r²SCAN run on Ba3AlO (Pm-3m) finished: volume of the unit cell (Z = 1) = 163.9 Å³